First-principles data

Gd₂TeS₂ (P-3m1), at a temperature of 300 K
functional: r²SCAN+rVV10
median MFP of heat-carrying phonons: 24 nm
κ-weighted median phonon speed: 1.9 km s⁻¹
median phonon lifetime (heat-carrying modes): 13 ps

CsGaS₃ (P2₁/c)
functional: r²SCAN+rVV10
density: 3.51 g/cm³
energy above the convex hull of competing phases: 13 meV per atom
cohesive energy (E_coh): 3.60 eV atom⁻¹

CoNi₆Zn₃ (P2₁/m)
functional: DFT (r2SCAN)
ρλ along the worst axis: 14.1 ×10⁻¹⁶ Ω m²
transport spin polarisation: 80 %

ZrNb₃O₆ (R-3)
functional: DFT (r2SCAN)
highest lattice vibrational frequency: 789 1/cm
mean vibrational frequency: 360 1/cm
Θ_D from the first moment of the phonon DOS: 690 K
largest gap in the phonon spectrum: 16 1/cm
energy of zero-point lattice vibrations: 66.9 meV per atom
specific heat capacity at constant volume c_V (T = 298 K): 0.411 kJ/(kg K)

Ca₃Ga₂O₆ (I4/mmm), p-type conduction
functional: HSE06 + SOC
S at carrier concentration 1e+18 cm⁻³ and T = 600 K: 633 μV/K
S at carrier concentration 1e+19 cm⁻³ and T = 600 K: 435 μV/K
S at carrier concentration 1e+20 cm⁻³ and T = 600 K: 242 μV/K
S at carrier concentration 1e+21 cm⁻³ and T = 600 K: 115 μV/K

Mg₂Ga₁₃ (R-3m)
functional: DFT (r2SCAN)
shortest Ga–Ga distance: 2.56 Å
nearest-neighbour Mg–Ga distance: 2.81 Å

sapphire (alumina), complex of Cu in an interstitial position and a C-for-O substitution (Cuᵢ–C(O))
functional: PBE0
remark: the host may rearrange around C_O–Cu_i(+3); a level of C_O–Cu_i may be missing
pairing energy ((C(O)–Cuᵢ)⁺³ formed from C(O)⁺² + Cuᵢ⁺¹, > 0 is attractive): 0.92 eV

TlTbSe₂ (R-3m)
functional: r²SCAN+rVV10 shifted to the HSE06 gap
RI at 589 nm (polarization ⊥ c): 2.99
refractive index for 589 nm light polarised parallel to the c-axis: 3.11